First-principles data

Mg3NiRh2 (space group Cmmm) by r2SCAN → states at the Fermi level per eV per atom of its element (Ni 3d) 0.64, states at the Fermi level per eV per atom of its element (Rh 4d) 0.46